We ran r2SCAN on VFe14Ga intermetallic [Cmmm] and found that its E_above_hull is 11 meV/atom, its cohesive energy Ec is 4.61 eV per atom, its DOS(EF) is 0.47 per eV per atom, its bare electronic specific heat coefficient γ is 17.8 mJ/(mol K²) and its ρ is 7.86 g/cc.